Calculated properties

## Na4H2O2BrCl (Pm)
DFT-LDA results
unit cell volume: 146.2 Å³
number of atoms in the cell: 10
volume per atom: 14.62 Å³

## NaCl-type RbCl
PBE+D3(BJ) results
volume of the conventional unit cell (Z = 4): 285.3 Å³

## triclinic LaBiSbO6 (P-1)
r2SCAN+rVV10 results
volume of the unit cell (36 atoms): 513.4 Å³

## triclinic KSbSe2 (P-1)
r2SCAN meta-GGA results
unit-cell volume: 506.2 Å³
number of atoms in the cell: 16